{"compound": "Cu2Pd3", "space_group": "R-3m", "method": "PBEsol+DMFT", "maximum dynamically screened moment of a d shell in the paramagnetic state [Bohr magnetons]": 0.107, "largest instantaneous d-shell magnetic moment [Bohr magnetons]": 0.665, "quasiparticle mass enhancement factor m*/mb": 1.142}
{"compound": "RhTi3Se6", "space_group": "R-3", "method": "r²SCAN", "stiffness matrix element C15 [GPa]": -4.8}
{"compound": "ordered InTe0.5S0.5", "space_group": "Ima2", "method": "PET-OMat-S (machine-learned potential)", "ΔEf [eV atom⁻¹]": -0.36}
{"compound": "ZnY2BaO5", "space_group": "Pnma", "method": "HSE", "calculated smallest direct gap [eV]": 4.71, "calculated electronic band gap Eg with SOC included [eV]": 4.71}
{"compound": "GaKH4", "space_group": "Pnma", "method": "r²SCAN", "phonon cutoff frequency [cm⁻¹]": 1904, "highest longitudinal-optic mode frequency at the Brillouin zone centre [cm⁻¹]": 1904, "centroid of the phonon DOS [cm⁻¹]": 708, "Debye temperature from the mean phonon frequency [K]": 1358, "maximum phonon gap [cm⁻¹]": 916, "ZPE [meV per atom]": 131.6}
{"compound": "In2CaF8", "space_group": "C2/m", "method": "r²SCAN", "elastic shear modulus [GPa]": 27, "Young's modulus of elasticity [GPa]": 71}
{"compound": "V2Pd9In", "space_group": "P4/mmm", "method": "r²SCAN", "magnetization M [Bohr magnetons per atom]": 0.00}
{"compound": "Au2BaF8", "space_group": "I-4", "system": "hole carriers", "method": "HSE06 + spin-orbit coupling", "remark": "The holes are so heavy that they may hop rather than move in bands, which the calculation assumes", "Seebeck coefficient α for a doping density of 1e+18/cm³ at 900 K [μV K⁻¹]": 855, "Seebeck coefficient α for a doping density of 1e+19/cm³ at 900 K [μV K⁻¹]": 657, "Seebeck coefficient α for a doping density of 1e+20/cm³ at 900 K [μV K⁻¹]": 458, "Seebeck coefficient α for a doping density of 1e+21/cm³ at 900 K [μV K⁻¹]": 259}
{"compound": "CuGeAsTe", "space_group": "R3m", "system": "Sn substitutional on As, 1 out of 7", "method": "r²SCAN+SOC", "N(E) within ~0.4 eV of EF [states/eV per atom]": 0.246}
{"compound": "Nb2Sr4O9", "space_group": "P1", "method": "r²SCAN shifted to the HSE06 gap", "energy at which direct absorption first reaches 1 per micrometre [eV]": 3.99, "calculated E_onset − Eg [eV]": 0.68, "energy at which direct absorption first reaches 10 per micrometre [eV]": 4.99, "optical absorption coefficient for vertical transitions at a wavelength of 589 nm [per μm]": 0.00, "ideal solar cell efficiency for a 0.5 μm thick absorber with direct absorption only [%]": 0.5}
{"compound": "DySiO", "space_group": "R-3m", "method": "r²SCAN", "elastic shear modulus [GPa]": 72, "Young's modulus of elasticity [GPa]": 179}
{"compound": "CaAgScS3", "space_group": "P21/m", "system": "N on S's site, site 2e at 0.57 0.25 0.37", "method": "HSE", "(0/1−) CTL above the VBM [eV]": 0.02, "(0/1−) CTL below the CBM [eV]": 1.54}
{"compound": "Al3Ir2Li3(0001)", "space_group": "R3m", "method": "the study of adsorption in HSE06 (starting from r²SCAN's structures)", "HSE06 adsorption energy of H [eV]": -0.71, "HSE06 adsorption energy of S [eV]": -1.707, "HSE06 adsorption energy difference ΔE_H* − ΔE_S* [eV]": 1.00}
{"compound": "TaS", "space_group": "P21/m", "method": "r²SCAN+rVV10", "volume per atom [A^3/atom]": 15.5}
{"compound": "TlLaSnBr6", "space_group": "P-31c", "method": "r²SCAN+rVV10", "principal EFG component Vzz at the Sn site [×10²¹ V/m²]": 0.45, "Sn quadrupolar asymmetry parameter ηQ": 0.00, "principal EFG component Vzz at the Br site [×10²¹ V/m²]": -10.9, "Br quadrupolar asymmetry parameter ηQ": 0.91, "magnitude of the Br quadrupole coupling constant [MHz]": 81.4, "highest ν_NQR(Br) [MHz]": 46.0}
{"compound": "HgP2", "space_group": "Cm", "method": "HSE06+D3(BJ)", "calculated largest gap near EF [eV]": 0.674, "calculated HOMO-LUMO energy gap ΔEHL [eV]": 0.674}